Simulation summary

- Cs2RbBAs2 in C2/c: r2SCAN+rVV10 zz component of the As electric-field-gradient tensor in its principal axis system -3.18 ×10²¹ V/m², arsenic electric field gradient (EFG) asymmetry parameter 0.73, magnitude of C_Q(As) 23.9 MHz, highest-frequency As NQR line 13.0 MHz
- EuGaTeO6 in P312: HSE06 calculated VBM–CBM gap 3.3 eV
- La4Ni3PtO10 (lanthanum nickel platinum oxide) in P-1, -2% biaxial strain in the (001) plane: HSE06 longest Ni bond length in the first coordination shell 2.131 Å, out-of-plane strain normal to (001) 2.180 %
- SrAlBr6 in Fm-3m: AM05 V/N 41 Å³ per atom
- MgIn2Te4 (magnesium indium telluride) in P-42m: r2SCAN+rVV10 energy above the convex hull 0.0 meV per atom, atomization energy per atom 3.05 eV/atom, density ρ 5.16 g cm⁻³, spin-orbit-corrected formation energy per atom -0.597 eV/atom [experimental value: MgIn2Te4 (β-Cu2HgI4 type, I-42m): density 5.39 g/cm³]
- Rh (111) bonded to rutile-type IrO2 (110): r2SCAN+rVV10 work of separation 2.59 J/m², work of adhesion (limited to the metal's work of cohesion) 2.59 J/m², Young contact angle θ_Y 92 °, separation between the metal and substrate slabs 1.63 Å
- RbLiCdSe2 in I-4m2: r2SCAN+rVV10 energy separation ΔE to the next valence band 0.07 eV
- KSeS7 in Cm: HSE12 calculated VBM–CBM gap 0.0 eV
- Tm2OS2 in P21/c: r2SCAN energy separation ΔE to the next valence band 0.09 eV
- tetragonal CuAlS2 (101)/cubic antiperovskite Ca3PN (110): r2SCAN+rVV10 with HSE06 band edges valence band lineup (CuAlS2 measured from Ca3PN) -2.34 eV, conduction band lineup (CuAlS2 measured from Ca3PN) -0.82 eV
- Mn-Al-Sn compound MnAl6Sn2 in P-62m: LDA net magnetization 0.0 μB/atom
- ScRhGe (scandium rhodium germanide) in Pnma: r2SCAN (remark: metallic, and in good metals electrons carry most of the heat) Pugh's ratio B/G 2.21, v_l 5.66 km s⁻¹, sound velocity v_T (shear mode) 3.01 km s⁻¹, Debye-averaged speed of sound 3.36 km s⁻¹, T_Debye 392 K, minimum lattice thermal conductivity 1.0 W/(m·K)
- As2Te5 in C2/m: r2SCAN+rVV10 CIE L* 79, CIELAB a* -1, CIE 1976 b* coordinate -5, CIELAB chroma C* 5
- Sn4Sb3 (tin antimonide) in R-3m: r2SCAN+rVV10 bulk modulus B 48 GPa
- zirconolite (CaZrTi2O7) in C2/c: HSE06 calculated smallest direct gap 4.65 eV, calculated fundamental gap including spin–orbit effects 4.60 eV
- Y3Pt4Ge6 (yttrium platinum germanide) in P21/m: r2SCAN avg. Bader charge (Y) 1.78 e, avg. Bader charge (Pt) -1.41 e, avg. Bader charge (Ge) 0.05 e
- Ba3Sb4 (barium antimonide) in Fdd2: r2SCAN + SOC VB spin splitting 140 meV, conduction-band spin splitting 8 meV, CB spin-splitting coefficient α 0.31 eV Å
- Hf-Ir-Al compound Hf2IrAl8 in P4/mmm, neutral Al on the Hf site, 33-atom cell: LDA density of states N(E) averaged over approximately E_F ± 0.4 eV 0.368 states/eV per atom
- Sr2MnHfO6 (strontium manganese hafnium oxide) in I4/m: r2SCAN+U average on-site force constant of Sr 101 N/m, average on-site force constant of Mn 453 N/m, average on-site force constant of Hf 400 N/m, average on-site force constant of O 196 N/m
- α-MnS, on the r2SCAN structure: HSE06 calculated smallest direct gap 3.46 eV
- Al7NP6 in I-4m2: r2SCAN (remark: doubtful) average electron effective mass 0.43 m0
- Hf-Pd-In compound HfPd6In5 in Cmmm: r2SCAN stiffness matrix element C44 52.3 GPa, stiffness matrix element C55 58.6 GPa, stiffness matrix element C66 17.7 GPa
- ZnSnSbP in Cc, (001) surface plane, top layer half a layer of SbP, then ZnSn, from the bulk band edges: r2SCAN+rVV10 surface EA 4.3 eV
- GaAl3AsSb3 in R3m: r2SCAN average electron effective mass 0.10 m0
- Co-Ir-Pt compound Co2IrPt3 in Cmmm: r2SCAN 3d orbital population per Co atom (occupied states) 7.6, DOS-weighted average of E − E_F over occupied Co 3d states -2.83 eV, 5d orbital population per Ir atom (occupied states) 8.0, DOS-weighted average of E − E_F over occupied Ir 5d states -3.26 eV, 5d orbital population per Pt atom (occupied states) 8.9, DOS-weighted average of E − E_F over occupied Pt 5d states -3.90 eV
- K2Zn2CrSe4 in C2/m: r2SCAN+rVV10 average electron effective mass 1.70 m0
- Nb-W-Mo compound NbW2Mo9 in Immm, -1.5% biaxial strain in the (010) plane: r2SCAN+SOC calculated VBM–CBM gap 0.0 eV
- Hg4BeSe5 (mercury beryllium selenide) in I-4, negative charge carriers (e⁻): HSE06 + SOC thermopower at 900 K for a doping level of 1e+18 cm⁻³ -246 μV K⁻¹, thermopower at 900 K for a doping level of 1e+19 cm⁻³ -133 μV K⁻¹
- La16Ni8O33 (lanthanum nickel oxide) in I-4: r2SCAN+U enthalpy of formation -3.0 eV/atom
- Pd2PtC2 (palladium platinum carbide) in C2, -3% biaxial strain in the (010) plane: r2SCAN a-axis lattice constant 9.619 Å, lattice parameter b 5.908 Å, cell parameter along the c axis 5.031 Å, density ρ 11.64 g cm⁻³, ⟨d_NN⟩ 2.028 Å, shortest Pd–neighbor distance in the first coordination shell 2.004 Å
- Hf-Ti-Mn compound HfTi4Mn in C2/m: r2SCAN reflectance at 450 nm 57 %, reflectance at 550 nm 57 %, reflectance at 633 nm 56 %, reflectance at 650 nm 56 %
- Cu as an interstitial at the interface of GaP on Si(001), 1.69×10¹⁴ per cm²: r2SCAN energy change on moving the impurity from bulk silicon to the interface 0.00 eV, segregation energy E_seg from the GaP interior -0.74 eV, partition energy ΔE_part (GaP − Si) 0.74 eV